Calculated properties

According to r²SCAN+rVV10, TlRb4Cl5 (I4/m) has a Bader volume averaged over Rb sites of 28.6 Å3, a Bader volume averaged over Tl sites of 33.8 Å3 and a Bader volume averaged over Cl sites of 38.3 Å3.
At the r²SCAN level, Au12In5Ga2 (C2/m) shows a Bader volume averaged over Au sites of 21.6 Å3, a Bader volume averaged over In sites of 17.6 Å3 and a Bader volume averaged over Ga sites of 12.1 Å3.
At the r²SCAN level, Pb2OBrF (Cmme) shows a Bader volume averaged over Pb sites of 23.3 Å3, a Bader volume averaged over O sites of 14.0 Å3, a Bader volume averaged over Br sites of 35.5 Å3 and a Bader volume averaged over F sites of 14.3 Å3.
According to r²SCAN+U, Sr2CoHfO6 (Fm-3m) has a Bader volume averaged over Sr sites of 15.6 Å3, a Bader volume averaged over Co sites of 6.5 Å3, a Bader volume averaged over Hf sites of 9.5 Å3 and a Bader volume averaged over O sites of 12.2 Å3.
At the r²SCAN level, Sc6MnGa2 (P-62m) shows a Bader volume averaged over Sc sites of 14.3 Å3, a Bader volume averaged over Mn sites of 36.2 Å3 and a Bader volume averaged over Ga sites of 34.2 Å3.
At the r²SCAN+rVV10 level, C5H5ClN2 (P21/c) shows a Bader volume averaged over C sites of 9.8 Å3, a Bader volume averaged over H sites of 5.3 Å3, a Bader volume averaged over N sites of 16.4 Å3 and a Bader volume averaged over Cl sites of 29.6 Å3.
According to r²SCAN, HgK2RbF6 (P21/c) has a Bader volume averaged over Rb sites of 26.2 Å3, a Bader volume averaged over K sites of 20.2 Å3, a Bader volume averaged over Hg sites of 16.2 Å3 and a Bader volume averaged over F sites of 17.6 Å3.
At the r²SCAN level, GaZr5 (P-62m) shows a Bader volume averaged over Zr sites of 21.5 Å3 and a Bader volume averaged over Ga sites of 23.7 Å3.
At the r²SCAN level, Ni2EuGe2 (I4/mmm) shows a Bader volume averaged over Eu sites of 18.4 Å3, a Bader volume averaged over Ni sites of 14.2 Å3 and a Bader volume averaged over Ge sites of 18.8 Å3.
At the r²SCAN level, InScAg2O4 (P-3m1) shows a Bader volume averaged over Ag sites of 20.7 Å3, a Bader volume averaged over Sc sites of 8.5 Å3, a Bader volume averaged over In sites of 11.5 Å3 and a Bader volume averaged over O sites of 13.2 Å3.
According to r²SCAN, Sn4Cu3PdLa2 (P-4m2) has a Bader volume averaged over La sites of 23.5 Å3, a Bader volume averaged over Pd sites of 21.7 Å3, a Bader volume averaged over Cu sites of 17.1 Å3 and a Bader volume averaged over Sn sites of 24.5 Å3.
At the r²SCAN+rVV10 level, NbP2NCl12 (C2/c) shows a Bader volume averaged over Nb sites of 10.7 Å3, a Bader volume averaged over P sites of 5.0 Å3, a Bader volume averaged over N sites of 17.7 Å3 and a Bader volume averaged over Cl sites of 30.7 Å3.
According to r²SCAN, ZnMg2Sc (Cmcm) has a Bader volume averaged over Sc sites of 14.6 Å3, a Bader volume averaged over Mg sites of 10.9 Å3 and a Bader volume averaged over Zn sites of 39.9 Å3.
At the r²SCAN+rVV10 level, WPb3O6 (P21/c) shows a Bader volume averaged over Pb sites of 25.4 Å3, a Bader volume averaged over W sites of 9.1 Å3 and a Bader volume averaged over O sites of 14.1 Å3.
At the r²SCAN level, Nb3Fe (P21/m) shows a Bader volume averaged over Nb sites of 16.9 Å3 and a Bader volume averaged over Fe sites of 15.4 Å3.
According to r²SCAN, Ru5TaSc2Si2 (P4/mbm) has a Bader volume averaged over Sc sites of 10.5 Å3, a Bader volume averaged over Ta sites of 13.6 Å3, a Bader volume averaged over Ru sites of 19.5 Å3 and a Bader volume averaged over Si sites of 10.2 Å3.
At the r²SCAN level, Au5AlSn (C2/c) shows a Bader volume averaged over Au sites of 22.3 Å3, a Bader volume averaged over Al sites of 7.0 Å3 and a Bader volume averaged over Sn sites of 19.1 Å3.
According to r²SCAN, Sn2Pd3Sc (Cmmm) has a Bader volume averaged over Sc sites of 10.3 Å3, a Bader volume averaged over Pd sites of 19.7 Å3 and a Bader volume averaged over Sn sites of 19.5 Å3.
At the r²SCAN+rVV10 level, CsBi3Se5 (Pnma) shows a Bader volume averaged over Cs sites of 38.2 Å3, a Bader volume averaged over Bi sites of 24.1 Å3 and a Bader volume averaged over Se sites of 36.0 Å3.
According to r²SCAN+rVV10, CoAu2(CN)8·8H2O (P-1) has a Bader volume averaged over Co sites of 8.9 Å3, a Bader volume averaged over Au sites of 19.9 Å3, a Bader volume averaged over C sites of 11.6 Å3, a Bader volume averaged over O sites of 18.3 Å3, a Bader volume averaged over N sites of 21.6 Å3 and a Bader volume averaged over H sites of 1.8 Å3.
According to r²SCAN+rVV10, C2H5N3NaO4PS (P-1) has a Bader volume averaged over Na sites of 9.7 Å3, a Bader volume averaged over C sites of 4.0 Å3, a Bader volume averaged over P sites of 4.8 Å3, a Bader volume averaged over O sites of 18.3 Å3, a Bader volume averaged over N sites of 14.6 Å3 and a Bader volume averaged over H sites of 2.1 Å3.
At the r²SCAN level, Au12Pd5Ca2 (R-3m) shows a Bader volume averaged over Ca sites of 14.4 Å3, a Bader volume averaged over Pd sites of 16.5 Å3 and a Bader volume averaged over Au sites of 20.4 Å3.
At the r²SCAN level, PtY2Si2 (C2/m) shows a Bader volume averaged over Y sites of 15.7 Å3, a Bader volume averaged over Pt sites of 25.5 Å3 and a Bader volume averaged over Si sites of 21.5 Å3.
According to r²SCAN+U, PdCuY2O6 (P21/c) has a Bader volume averaged over Y sites of 11.9 Å3, a Bader volume averaged over Cu sites of 8.5 Å3, a Bader volume averaged over Pd sites of 10.7 Å3 and a Bader volume averaged over O sites of 11.8 Å3.
At the r²SCAN level, Gd2Co7-type Co7La2 shows a Bader volume averaged over La sites of 19.9 Å3 and a Bader volume averaged over Co sites of 14.2 Å3.
According to r²SCAN, Ga2La5Ge5 (C2/m) has a Bader volume averaged over La sites of 24.1 Å3, a Bader volume averaged over Ga sites of 20.9 Å3 and a Bader volume averaged over Ge sites of 28.9 Å3.
At the r²SCAN level, Cd2RbF6 (P-31m) shows a Bader volume averaged over Rb sites of 28.1 Å3, a Bader volume averaged over Cd sites of 13.9 Å3 and a Bader volume averaged over F sites of 17.6 Å3.
According to r²SCAN, LuIn3 (Pm-3m) has a Bader volume averaged over Lu sites of 16.9 Å3 and a Bader volume averaged over In sites of 26.0 Å3.
At the r²SCAN level, Al3AuY4 (P4/mmm) shows a Bader volume averaged over Y sites of 17.2 Å3, a Bader volume averaged over Au sites of 31.1 Å3 and a Bader volume averaged over Al sites of 29.3 Å3.
According to r²SCAN, AuPd3Ca2Sb4 (P-4m2) has a Bader volume averaged over Ca sites of 15.4 Å3, a Bader volume averaged over Pd sites of 23.0 Å3, a Bader volume averaged over Au sites of 24.9 Å3 and a Bader volume averaged over Sb sites of 26.5 Å3.
According to r²SCAN, Sr2Pd(OH)8 (P21/c) has a Bader volume averaged over Sr sites of 16.7 Å3, a Bader volume averaged over Pd sites of 10.9 Å3, a Bader volume averaged over O sites of 14.9 Å3 and a Bader volume averaged over H sites of 2.0 Å3.
According to r²SCAN+rVV10, AcAgNa2Cl6 (R3) has a Bader volume averaged over Na sites of 9.0 Å3, a Bader volume averaged over Ag sites of 20.8 Å3, a Bader volume averaged over Ac sites of 25.1 Å3 and a Bader volume averaged over Cl sites of 33.6 Å3.